Within DFT (r2SCAN), Ge3MoN4 in #5 is found to have a volume of 13.5 Å³ per atom.
Ge3SiO8 in #154 was studied in DFT (r2SCAN), where its electronic permittivity equals 2.79, its ionic permittivity equals 2.76, its refractive index equals 1.67, its birefringence equals 0.022, its reflectance below the gap equals 0.063 and its electronic polarisability equals 14.2 Å³ per formula unit.
Within r2SCAN+rVV10, α-Al(100)/tetragonal Sr3Ti2O7(001) (remark: this method failed a lab check: work of separation) is found to have a work of separation of 1.34 J/m².
Sr5SnTe6 in C2/m (at 300 K) was studied in r2SCAN+rVV10, where its frequency below which heat is carried in 100 nm grains (50%) equals 47 cm-1 and its frequency below which heat is carried in 100 nm grains (90%) equals 98 cm-1.